Compound & Space group & Method & Result & experiment \\
\hline
Ag$_9$Ba & P$\bar{3}$1m & r2SCAN meta-GGA & highest Γ-point phonon frequency without LO–TO splitting 155 cm⁻¹; min. optical phonon freq. 14 cm⁻¹; frequency ω for in-phase motion of barium and its periodic copies 57 cm⁻¹ & - \\
M'-YTaO4 & P2/c & r2SCAN meta-GGA & highest Γ-point phonon frequency without LO–TO splitting 815 cm⁻¹; Raman shift of the strongest line from 700 to 1400 cm⁻¹ 815 cm⁻¹; dS/dΩ of the strongest Raman line within 700–1400 cm⁻¹ 202.0 10⁻⁹ per cm and steradian; area of the dominant Raman band in the 700–1400 cm⁻¹ window normalised to the whole-spectrum area 28 %; total Raman scattering efficiency in the 700–1400 cm⁻¹ range (excluding LO modes) 202.0 10⁻⁹ per cm and steradian & highest zone-centre phonon 818 cm⁻¹ (M' (modified monoclinic), powder, Raman-active modes only, Raman spectroscopy) \\